| Crystal | Space group | Functional | Remark | Result |
|---|---|---|---|---|
| Ti2AlN | R3m | PET-OMat-S (machine-learned potential) | - | cell volume per atom 13 Å³/atom |
| BaZrSi3O9 | P-6c2 | DFT (r2SCAN) | - | powder SHG coefficient 0.35 pm/V; largest nonlinear optical coefficient d with fundamental and second harmonic polarised in the same direction 0.51 pm/V; Miller's rule coefficient Δ 0.054 pm/V |
| F-43m CuI(110) on I-42d AgInSe2(110) | - | hybrid DFT (HSE06) | not checked against measurements | valence-band offset (CuI minus AgInSe2) 0.51 eV; conduction-band offset (CuI minus AgInSe2) 2.17 eV |
| SrAg6In4 | P-6, No. 174 | DFT (r2SCAN) | - | d_NN(Ag–In) 2.79 angstrom; d_NN(Ag–Ag) 2.88 angstrom; d_NN(Sr–Ag) 3.48 angstrom |